First-principles data

Q: What does r²SCAN+U give for RbMnF$_{4}$ in #123?
A: The mass density is 3.72 g cm⁻³.

Task: estimate the r²SCAN+U result for NiCo(TeO$_{3}$)$_{2}$ in #4.
Answer: mass density 5.34 g cm⁻³

Q: What does DFT (r2SCAN) give for Ti$_{5}$Mn$_{2}$N$_{2}$ in #139?
A: The mass density is 5.76 g cm⁻³, the atomization energy per atom is 5.37 eV per atom and the electronic density of states at the Fermi level N(E$_{F}$) is 0.49 per eV per atom.

Q: What does r²SCAN+U+rVV10 give for InCrO$_{3}$ in #161?
A: The mass density is 6.54 g cm⁻³ and the energy relative to the most stable decomposition products is 38 meV atom⁻¹.

Task: estimate the DFT (r2SCAN) result for Pd2ZnAl in P4/mmm.
Answer: mass density 9.01 g cm⁻³, energy relative to the most stable decomposition products 23 meV atom⁻¹, atomization energy per atom 4.05 eV per atom and electronic density of states at the Fermi level N(E$_{F}$) 0.36 per eV per atom

Task: estimate the r²SCAN+rVV10 result for RbFeBr$_{4}$ in #88.
Answer: mass density 3.66 g cm⁻³, energy relative to the most stable decomposition products 6 meV atom⁻¹ and atomization energy per atom 3.11 eV per atom

Q: What does r²SCAN+U give for Li$_{2}$NiF$_{5}$ in #2?
A: The mass density is 3.37 g cm⁻³ and the energy relative to the most stable decomposition products is 30 meV atom⁻¹.

Task: estimate the DFT (r2SCAN) result for AlNbN$_{2}$ in #194.
Answer: mass density 6.50 g cm⁻³, energy relative to the most stable decomposition products 89 meV atom⁻¹ and atomization energy per atom 6.30 eV per atom

Q: What does r²SCAN+rVV10 give for KNaLuF$_{5}$ in #12?
A: The mass density is 4.66 g cm⁻³, the energy relative to the most stable decomposition products is 50 meV atom⁻¹ and the atomization energy per atom is 5.10 eV per atom.

Task: estimate the DFT (r2SCAN) result for sodium chloride (NaCl) in #63.
Answer: mass density 2.07 g cm⁻³, energy relative to the most stable decomposition products 77 meV atom⁻¹ and atomization energy per atom 3.21 eV per atom
In experiments on NaCl (Fm-3m), the cohesive energy is 153 kcal/mol, or 3.32 eV per atom (six-coordinate structure). In experiments on NaCl (rocksalt, Fm-3m), the density is 2.2 g/cm³ (298 K).

Task: estimate the DFT (r2SCAN) result for TiTa$_{2}$WN$_{4}$ in #187.
Answer: mass density 13.00 g cm⁻³, atomization energy per atom 7.12 eV per atom and electronic density of states at the Fermi level N(E$_{F}$) 0.16 per eV per atom

Q: What does DFT (r2SCAN) give for Ba$_{2}$Pa$_{6}$OsIr in #225?
A: The mass density is 10.53 g cm⁻³, the atomization energy per atom is 5.32 eV per atom and the electronic density of states at the Fermi level N(E$_{F}$) is 1.57 per eV per atom.

Q: What does r²SCAN+rVV10 give for rubidium germanium iodide (RbGeI$_{3}$) in #161?
A: The mass density is 4.38 g cm⁻³, the energy relative to the most stable decomposition products is 27 meV atom⁻¹ and the atomization energy per atom is 2.71 eV per atom.

Q: What does r²SCAN+U give for BeCoSiO$_{4}$ in #24?
A: The mass density is 3.98 g cm⁻³.

Task: estimate the DFT (PBE) result for La2Cu2O5 in Pbam.
Answer: mass density 7.04 g cm⁻³, energy relative to the most stable decomposition products 49 meV atom⁻¹ and atomization energy per atom 5.57 eV per atom

Q: What does r²SCAN+U give for MnPdF4 in P2?
A: The mass density is 4.94 g cm⁻³ and the energy relative to the most stable decomposition products is 29 meV atom⁻¹.

Q: What does DFT (r2SCAN) give for Nb2BAs in P63/mmc?
A: The mass density is 7.57 g cm⁻³, the energy relative to the most stable decomposition products is 22 meV atom⁻¹, the atomization energy per atom is 6.28 eV per atom and the electronic density of states at the Fermi level N(E$_{F}$) is 0.29 per eV per atom.

Task: estimate the DFT (PBEsol) result for TlPd2Se3 in R-3m.
Answer: mass density 7.86 g cm⁻³

Q: What does DFT (r2SCAN) give for CsNi$_{3}$Se$_{4}$ in #191?
A: The mass density is 4.95 g cm⁻³, the energy relative to the most stable decomposition products is 17 meV atom⁻¹, the atomization energy per atom is 3.68 eV per atom and the electronic density of states at the Fermi level N(E$_{F}$) is 0.56 per eV per atom.

Q: What does r²SCAN+rVV10 give for Ba3Zr2S7 in I4/mmm?
A: The mass density is 4.26 g cm⁻³, the energy relative to the most stable decomposition products is 7 meV atom⁻¹ and the atomization energy per atom is 5.55 eV per atom.

Q: What does DFT (r2SCAN) give for Cu8PbSn in Cmcm?
A: The mass density is 9.17 g cm⁻³, the energy relative to the most stable decomposition products is 46 meV atom⁻¹, the atomization energy per atom is 3.68 eV per atom and the electronic density of states at the Fermi level N(E$_{F}$) is 0.31 per eV per atom.

Task: estimate the DFT (r2SCAN) result for TiZn in #227.
Answer: mass density 5.95 g cm⁻³, energy relative to the most stable decomposition products 166 meV atom⁻¹, atomization energy per atom 3.17 eV per atom and electronic density of states at the Fermi level N(E$_{F}$) 0.31 per eV per atom

Task: estimate the DFT (PBE) result for SmAgPb in P63mc.
Answer: mass density 9.86 g cm⁻³ and electronic density of states at the Fermi level N(E$_{F}$) 0.16 per eV per atom

Task: estimate the r²SCAN+rVV10 result for BaPoI in #129.
Answer: mass density 6.55 g cm⁻³, energy relative to the most stable decomposition products -9 meV atom⁻¹, atomization energy per atom 3.72 eV per atom and electronic density of states at the Fermi level N(E$_{F}$) 0.16 per eV per atom